{"compound": "Bi2Te3", "space_group": "C2/m", "method": "r²SCAN, of the electrons alone, at long wavelengths", "birefringence": 0.782, "refractive index": 4.857, "measured": "Bi2Te3 (R-3m): refractive index = 9 (at 15000 nm)"}